Simulation summary

According to DFT (LDA), BaSrZr2O6 (Amm2) has a unit cell volume of 282.4 Å³, a number of atoms in the cell of 20 and a volume per atom of 14.12 Å³.

At the TM level, TaCo2Si2 (#69) shows a volume of the unit cell (Z = 4) of 248.0 Å³.

At the DFT-PBEsol level, W3Ti2Si2C7 (R3m) shows a unit cell volume (hexagonal axes) of 506.8 Å³ and a number of formula units Z of 3.

At the PBE+D3(BJ) level, hexagonal gallium(II) telluride shows a unit cell volume of 239.4 Å³ and a number of formula units Z of 4.

At the DFT-PBEsol level, CuAgCa2As2 (#187) shows a unit cell volume (Z = 1) of 123.4 Å³.

According to PET-OMAD-S (machine-learned potential), Cu3Te2 (#164) has a volume of the unit cell of 95.00 Å³ and a number of formula units Z of 1.

According to DFT-PBEsol, Zn4Cd2Sc8MgCa (#10) has a volume of the conventional unit cell (Z = 1) of 329.1 Å³.

According to DFT-PBEsol, ordered In0.5Al0.5Se (#15) has a cell volume of 400.3 Å³, a number of atoms in the cell of 16 and a volume per atom of 25.02 Å³.